[r²SCAN+SOC] scheelite-type CaMoO4 in I4_1/a, p-type transport: Seebeck coefficient (1e+18 cm⁻³ doping, 600 K) = 815 uV/K, Seebeck coefficient (1e+19 cm⁻³ doping, 600 K) = 616 uV/K, Seebeck coefficient (1e+20 cm⁻³ doping, 600 K) = 418 uV/K, Seebeck coefficient (1e+21 cm⁻³ doping, 600 K) = 223 uV/K
[r²SCAN with HSE06 band edges] Cu3PSe2S2 in Pmn2_1, No. 31, Er substitutional on Cu, 2a site at x = 0, y = 0.17, z = 0, growth conditions giving the lowest defect formation energy (remark: further charges may be stable): defect formation energy ΔH_D,q (q = +2, E_F = E_V) = 1.45 eV, defect formation energy ΔH_D,q (q = +1, E_F = E_V) = 2.09 eV, defect formation energy ΔH_D,q (q = 0, E_F = E_V) = 2.87 eV
[G₀W₀@r²SCAN] MgAu4Zn3 in P4/mmm, start: r²SCAN: excited-electron lifetime at 2 eV from one-shot GW = 19.3 fs, G₀W₀ IMFP for 2 eV electrons = 24.0 nm, quasihole lifetime at 2 eV from one-shot GW = 15.4 fs, hole IMFP at 2 eV (G0W0) = 16.7 nm, G₀W₀ IMFP for 5 eV electrons = 4.3 nm
[HSE06 hybrid DFT] low quartz (SiO2), Zn_{i} (remark: further charges may be stable): (+2/+1) defect level above the top of the valence band = 4.57 eV, (+2/+1) defect level below the bottom of the conduction band = 3.24 eV, (+1/0) defect level above the top of the valence band = 4.85 eV, (+1/0) defect level below the bottom of the conduction band = 2.96 eV
[r²SCAN+rVV10 with HSE06 band edges] Pbca PdS2(001) on P63/mmc MoSe2(0001): barrier height for holes going from the film to the substrate = -0.0160 eV, barrier height for electrons going from the substrate to the film = -0.512 eV
[r2SCAN meta-GGA] tetragonal Sr8Ni7H24 in I4/mmm: transparency bandwidth above the lowest plasmon energy = 0.00 eV, hyperbolic bandwidth = 0.00 eV, chroma C* = 17, L* colour parameter = 44, a* value = 16, b* (yellowness/blueness) = -6
[DFT-LDA] NpSi2 in C2/c, +4.5% biaxial strain in the (001) plane: net magnetic moment μ = 0.00 μB per atom
[r2SCAN meta-GGA] orthorhombic BaSrAu in Pbca: 5p orbital population per Ba atom (occupied states) = 6.0, band center ε_5p − E_F of occupied Ba states = -14.48 eV, 5d orbital population per Au atom (occupied states) = 9.9, band center ε_5d − E_F of occupied Au states = -4.77 eV
[r2SCAN meta-GGA] monoclinic Sc2SeSF2 in P2_1/m, 4/4 SL: direction-averaged hole mass m_h (harmonic mean) = 0.563 m₀
[r2SCAN meta-GGA] orthorhombic La2Ru3 in Cmce: abs. cross section per particle volume (small sphere in water, 400–700 nm) = 9.4 μm²/μm³, abs. cross section per particle volume (small sphere in water, 700–1350 nm) = 3.3 μm²/μm³
[r2SCAN meta-GGA] triclinic Zr7S12 in P-1: modulus of rigidity = 36.6 GPa, Young's modulus = 90.3 GPa, Poisson's ratio = 0.24, crystal density = 4.05 g/cm3, B = 53.8 GPa, universal elastic anisotropy index = 0.65
[DFT (PBEsol)] cubic Sn3MgS4 in Pm-3m: crystal density = 4.716 g/cm3, mean NN distance = 2.819 Å, a-axis lattice constant = 5.637 Å, Mg-site bond length averaged over the 6 nearest neighbours = 2.819 Å